First-principles data

## YScAl₂N₄ (R3̄m)
DFT-PBEsol results
unit cell volume (hexagonal axes, 24 atoms): 252.1 Å³
volume per atom: 10.50 Å³

## CuTe (F4̄3m)
DFT-PBEsol results
unit-cell volume: 194.3 Å³
number of atoms in the cell: 8

## Au (Fm3̄m)
DFT-PBEsol results
volume of the conventional unit cell: 67.90 Å³
number of atoms in the cell: 4
volume per atom: 16.97 Å³

## CaICl (C2/m)
HSE06+D3(BJ) results
conventional cell volume (24 atoms): 786.4 Å³
volume per atom: 32.77 Å³

## Zn₁₆GeSi₁₆Sb₃₁ (C2)
HSEsol results
volume of the unit cell: 3409 Å³
number of atoms in the cell: 128

## MgZn₃O₂S₂ (C2)
HISS results
cell volume V: 246.6 Å³
number of atoms in the cell: 16
volume per atom: 15.41 Å³

## B₆Sb₅N (P31m)
DFT-PBE results
unit cell volume: 189.3 Å³
number of atoms in the cell: 12
volume per atom: 15.78 Å³

## Cs₂NaLiSe₄ (I4̄2m)
DFT-r2SCAN results
unit cell volume: 558.1 Å³
number of formula units Z: 2

## MnNi₃ (P6̄m2)
SevenNet-0 (machine-learned potential) results
cell volume: 42.80 Å³
number of atoms in the cell: 4

## hexagonal LiCdBO₃
r2SCAN+rVV10 results
cell volume (18 atoms): 192.2 Å³

## BiPO₄ (Cmmm)
PET-OMAD-S (machine-learned potential) results
unit cell volume: 139.2 Å³
number of formula units Z: 2

## Sn13C (I-4m2)
PET-MAD-S 1.6 (machine-learned potential) results
cell volume (28 atoms): 899.8 Å³
volume per atom: 32.13 Å³

## ZnTiO₃ (P1̄)
BEEF-vdW results
unit-cell volume (10 atoms): 147.8 Å³

## BaHfS3 (I4/mcm)
MACE-MPA-0 (machine-learned potential) results
cell volume V: 493.9 Å³
number of formula units Z: 4

## MoPt3P5 (P3m1)
r2SCAN+rVV10 results
conventional cell volume (Z = 1): 150.0 Å³

## LiZr₃Ir₄ (I4/mmm)
DFT-r2SCAN results
cell volume V: 266.4 Å³
number of formula units Z: 2

## InAl₂As₃ (Pmn2₁)
PET-OMAD-S (machine-learned potential) results
unit-cell volume (12 atoms): 294.4 Å³

## Sr₃Zn₂Sn₄ (C2/m)
DFT-r2SCAN results
conventional cell volume: 533.7 Å³
number of atoms in the cell: 18

## Ca₃Cd₂Sb₄ (C2/m)
DFT-PBEsol results
conventional cell volume: 490.9 Å³
number of atoms in the cell: 18
volume per atom: 27.27 Å³

## Sn₃Ge₃Se₅Te (P3m1)
DFT-PBEsol results
unit cell volume: 295.3 Å³
number of atoms in the cell: 12
volume per atom: 24.61 Å³

## Sc₄GaAsSe₂ (P2/m)
DFT-r2SCAN results
unit-cell volume: 165.7 Å³
number of formula units Z: 1
volume per atom: 20.71 Å³

## GaAlO3 (R3)
MACE-MPA-0 (machine-learned potential) results
unit-cell volume (hexagonal axes, 60 atoms): 560.0 Å³

## Cd₂HgZnS₄ (R3m)
DFT-PBEsol results
volume of the unit cell (hexagonal axes): 562.3 Å³
number of formula units Z: 3

## Sc3RhIn2AlGe2 (Amm2)
DFT-r2SCAN results
volume of the conventional unit cell (18 atoms): 340.7 Å³

## Ca₂MgN₂ (C2/m)
AM05 results
volume of the conventional unit cell: 342.2 Å³
number of atoms in the cell: 20
volume per atom: 17.11 Å³

## Ca₃NbO₄ (Pm3̄m)
DFT-PBEsol results
unit cell volume (8 atoms): 99.02 Å³
volume per atom: 12.38 Å³

## Co₃Bi (I4/mmm)
DFT-r2SCAN results
unit cell volume (Z = 2): 114.0 Å³

## Nd2Pd21As6 (Fm-3m)
DFT-r2SCAN results
unit cell volume (Z = 4): 1923 Å³

## RuVMo₂N₂ (Amm2)
HISS results
cell volume V: 135.8 Å³
number of atoms in the cell: 12

## Cu (R-3m)
PET-OMat-S (machine-learned potential) results
conventional cell volume (hexagonal axes): 106.2 Å³
number of atoms in the cell: 9

## HfPtNiIn (F4̄3m)
DFT-r2SCAN results
conventional cell volume: 265.5 Å³
number of atoms in the cell: 16

## Ba₂SrMg (Cmmm)
PET-MAD-S 1.6 (machine-learned potential) results
volume of the conventional unit cell: 413.8 Å³
number of atoms in the cell: 8
volume per atom: 51.73 Å³